DFT (r2SCAN) run on Pd2Au8Zn (space group #12) finished: real part of the relative permittivity at 633 nm = -8.5, imaginary dielectric function ε2(633 nm) = 13
DFT (r2SCAN) run on Cu5Sb (space group Cmmm) finished: real part of the relative permittivity at 633 nm = -7.3, imaginary dielectric function ε2(633 nm) = 12
DFT (r2SCAN) run on TaMnB4 (space group #191) finished: real part of the relative permittivity at 633 nm = 0.86, imaginary dielectric function ε2(633 nm) = 17
DFT (r2SCAN) run on MgZn2Al3 (space group Immm) finished: real part of the relative permittivity at 633 nm = -17, imaginary dielectric function ε2(633 nm) = 48